First-principles data

[HSE06] Rb3La3USe8 (R-3m): calculated energy gap = 2.61 eV
[DD-RSH-CAM] YSI (R-3m): calculated energy gap = 3.93 eV